According to r2SCAN meta-GGA, Al2GaNi5 in Cmmm has a net magnetic moment of 0.00 μB/formula unit.

At the r²SCAN+rVV10 level, InKTe2 in I-42d shows a total spin moment of 0.00 μB/formula unit.

According to DFT-LDA, hematite (Fe2O3) (remark: in its own antiferromagnetic order) has a net moment per formula unit of 0.00 μB.

At the r2SCAN meta-GGA level, O3PbTi in R-3c shows a total spin moment of 0.00 μB/formula unit.

At the rev-vdW-DF2 level, CaCl6Ti in R-3 shows a magnetic moment per formula unit of 0.00 μB.

According to r2SCAN meta-GGA, Ag2CdLi in Pmmn has a total spin moment per formula unit of 0.00 μB.

At the r2SCAN meta-GGA level, Zr6GeTe2 in P-62m shows a total spin moment per formula unit of 1.18 μB.

At the r²SCAN+rVV10 level, Cs2Sb3Te6 in C2/m shows a total magnetic moment of 0.00 μB/formula unit.

According to r²SCAN+rVV10, BeMgTe4Zn2 in Pc has a magnetic moment per formula unit of 0.00 μB.

At the WC level, AgRu in P-6m2 (remark: doubtful; another spin order may be lower) shows a total magnetic moment of 0.52 μB per formula unit.

According to r²SCAN+U, cavoite (CaO7V3) (remark: the magnetic order is undecided) has a net moment of 0.00 μB/formula unit.

According to r2SCAN meta-GGA, Cu2Au2Zn7 in C2/m has a total magnetic moment per formula unit of 0.00 μB.